Calculated properties

| Formula | Space group | System | Method | Remark | Result |
|---|---|---|---|---|---|
| bixbyite In2O3 | Ia-3 | Ti on In's site next to interstitial O | HSE | - | (2+/+) CTL above the VBM 0.51 eV; (2+/+) CTL below the CBM 2.09 eV; (+/−) CTL above the VBM 2.18 eV; (+/−) CTL below the CBM 0.42 eV |
| Ga7Se10 | R32 | phosphorus dopant on a selenium site, site 18f at 0.03 0.47 0.39 | DD-RSH-CAM | further charges may be stable | (+/−) CTL above the VBM 0.80 eV; (+/−) CTL below the CBM 2.20 eV |
| LiNbO3-type TaLiO3 | - | chlorine at an interstitial site | DD-RSH-CAM | - | (2+/+) CTL above the VBM 2.60 eV; (2+/+) CTL below the CBM 4.09 eV; (+/−) CTL above the VBM 3.50 eV; (+/−) CTL below the CBM 3.19 eV |
| monoclinic HfO2 | - | niobium dopant on a hafnium site next to a carbon dopant on an oxygen site | HSE | C_O–Nb_Hf(+7) may not be converged; C_O–Nb_Hf(+5) may not be converged | (7+/5+) CTL above the VBM 1.88 eV; (7+/5+) CTL below the CBM 3.81 eV |
| KCa4(BO3)3 | Ama2 | F on O's site, site 4b at 0.25 0.03 0.59 | r²SCAN with HSE06 band edges | - | (+/−) CTL above the VBM 5.06 eV; (+/−) CTL below the CBM 1.42 eV |
| kiddcreekite (WSnCu6S8) | - | tungsten-on-tin antisite defect | HSE | further charges may be stable | (2+/+) CTL above the VBM 0.26 eV; (2+/+) CTL below the CBM 1.35 eV; (+/0) CTL above the VBM 0.78 eV; (+/0) CTL below the CBM 0.83 eV |
| AgInGeTe4 | I-4 | F on Te's site | HSE | - | (+/−) CTL above the VBM 0.66 eV; (+/−) CTL below the CBM 0.69 eV |
| ZnCdSe2 | P-4m2 | indium dopant on a cadmium site | HSE | - | (+/0) CTL above the VBM 1.82 eV; (+/0) CTL below the CBM 0.02 eV |
| beta-Si3N4 | - | magnesium dopant on a silicon site next to a carbon dopant on a silicon site | HSE | the host may rearrange around C_Si–Mg_Si(+1) | (+/0) CTL above the VBM 0.58 eV; (+/0) CTL below the CBM 5.19 eV |
| majindeite (Mo3Mg2O8) | - | oxygen interstitial | r²SCAN with HSE06 band edges | further charges may be stable | (0/−) CTL above the VBM 1.18 eV; (0/−) CTL below the CBM 0.72 eV; (−/2−) CTL above the VBM 1.59 eV; (−/2−) CTL below the CBM 0.31 eV |
| gurimite (V2Ba3O8) | - | chlorine dopant on an oxygen site, site 6c at 0 0 0.33 | r²SCAN with HSE06 band edges | further charges may be stable | (+/0) CTL above the VBM 3.58 eV; (+/0) CTL below the CBM 1.80 eV |
| SrBa2SeO6 | Fm-3m | strontium interstitial | HSE | further charges may be stable | (2+/0) CTL above the VBM 2.59 eV; (2+/0) CTL below the CBM 1.98 eV |